Calculated properties

| Compound | Space group | Functional | Surface energy of the lowest termination of (001) [J/m²] |
|---|---|---|---|
| Ag2ZnGeTe4 | #82 | r²SCAN+rVV10 | 0.436 |